Calculated properties

compound	space group	functional	result
CeAgO(AsO₄)	C2/c	r²SCAN	volume of the conventional unit cell 509.8 Å³; number of atoms in the cell 32
Mg₂RuAl	P6₃/mmc	TM	conventional cell volume (Z = 2) 138.2 Å³; volume per atom 17.28 Å³
PbF2	Fm-3m	PW91	volume of the unit cell (12 atoms) 213.6 Å³; volume per atom 17.80 Å³
ZrPt₈	I4/mmm	r²SCAN	unit cell volume (Z = 2) 283.0 Å³; volume per atom 15.72 Å³
CsLi₂Sb	R3̄m	PET-MAD-S 1.6 (machine-learned potential)	unit-cell volume (hexagonal axes, 12 atoms) 388.5 Å³
TiGeO₂	P6₃/mmc	r2SCAN+U	unit cell volume (Z = 4) 247.8 Å³
Li₂BaSnSTeSe₂	Cm	HSE	unit-cell volume (Z = 2) 449.2 Å³
SbTe₂	P3̄m1	GGA-PBEsol	cell volume V (3 atoms) 92.16 Å³
CoRu₂Ni	P3m1	GGA-PBEsol	unit-cell volume 48.29 Å³; number of formula units Z 1; volume per atom 12.07 Å³
FeGa₂	Fddd	GGA-PBEsol	conventional cell volume (Z = 8) 305.4 Å³
Hf₂Ta₂CN₃	Cmmm	r²SCAN	cell volume (16 atoms) 181.1 Å³
Al2PAs	Cm	PET-OMat-S (machine-learned potential)	volume of the unit cell 531.5 Å³; number of atoms in the cell 24